| Crystal | Space group | System | Method | Result |
|---|---|---|---|---|
| face-centered cubic Al(100)/hexagonal MoP(10-10) stack, lattice match 3 | - | - | r2SCAN+rVV10 | work of separation 2.25 J/m²; shortest distance across 2.32 Å; contact potential -0.955 eV |
| Sr2Pt4BiSb3 | P-4m2 | - | r²SCAN | permittivity at 633 nm (ε1) -3.8; permittivity at 633 nm (ε2) 14 |
| orthorhombic AgFrS | Cmcm, no. 63 | - | r2SCAN+rVV10 | electron mass (along c) 0.29 m_e; electron mass (along b) 0.29 m_e; electron mass (along a) 0.99 m_e |
| FeSi-type SnRh | - | - | the Boltzmann equation for a metal (on r2SCAN's electron-phonon coupling, with PBEsol's spin-orbit correction) | mean free path of electrons at 300 K in r2SCAN, with any correction for spin-orbit coupling 11.3 nm; phonon-limited resistivity at 300 K in r2SCAN, with any correction for spin-orbit coupling 51.22 μΩ cm; resistivity at 300 K of a square wire 8 nm wide in r2SCAN, with any correction for spin-orbit coupling 112.6 μΩ cm; Drude lifetime of the electrons at 300 K 29.1 fs; ratio of the highest to the lowest resistivity by direction in r2SCAN, with any correction for spin-orbit coupling 1.00; phonon-limited resistivity at 300 K along the best direction in r2SCAN, with any correction for spin-orbit coupling 51.22 μΩ cm |
| tetragonal YbSe2 | P4/nmm, no. 129 | (001) facet, outermost layer Se, subsurface Yb | r²SCAN | work function 5.96 eV |
| monoclinic Mn2NiSr8N8 | C2/m, no. 12 | - | r²SCAN | log moment slope with log volume 0.88; hydrostatic bulk modulus 63.2 GPa |
| hexagonal NiRbBr3 | P63/mmc, no. 194 | (11-20) facet, outermost layer Br, subsurface RbNiBr | r2SCAN+U+rVV10 | moment within spheres of topmost atoms (Ni) 1.63 μB |
| orthorhombic BiSc4Se3 | Pmmm, no. 47 | [010] axis strained by +2.4%, remaining dimensions unchanged | HSE06 | calculated band gap 0.00 eV |